DFT results

* AgInO(AsO4) (P-1): HSE06+D3 maximum local moment m_max 0.47 μB, saturation magnetisation μ_0M_s 0.00 T, energy gain of the FM state over the most stable alternative spin configuration -6 meV per magnetic atom
* TiGe2O6 (C2/c): PBEsol volumetric mass density 4.13 g cm⁻³, energy above the convex hull of competing phases 68 meV/atom
* Pd(001)–MgO(001) (rock salt structure) interface: r²SCAN+rVV10 (remark: this method failed a lab check: a work of adhesion's change between two substrates) ideal work of separation (W_sep) 1.07 J/m², work of adhesion (capped at twice the metal surface energy) 1.07 J/m², contact angle (CA) 119 deg [experiment: Pd on MgO: work of adhesion = 1.34 J/m² ((100) face, solid metal particles, ultrahigh vacuum, GISAXS particle shape)]
* radium actinium silver sulfide RaAcAgS3 (C2/m): r²SCAN+rVV10 average electron effective mass 0.29 m0
* (NH4)2Co[B6O7(OH)6]2·4H2O (P-1): r²SCAN+U+rVV10 energy offset ΔE to the next same-spin valence band 0.13 eV, energy separation between the spin-up and spin-down valence-band maxima 0.26 eV
* Ba2InAl7 (P-4m2): r2SCAN Drude plasma frequency 3.71 eV, rms Fermi velocity ⟨v_F²⟩^(1/2) 7.68 ×10⁵ m/s, λ × ρ0 29.4 ×10⁻¹⁶ Ω m², ωp,min 1.86 eV, largest principal plasma frequency 4.35 eV, electrical resistivity times electron mean free path (ρ·λ) for transport along the best axis 22.0 ×10⁻¹⁶ Ω m²
* molybdenum dinitride (Fd-3m): HSE06 E_f 0.04 eV/atom
* K2NiF4 (I4/mmm), (001) surface, 19.4 Å film: r2SCAN (remark: not the ground state) surface ionisation energy 4.39 eV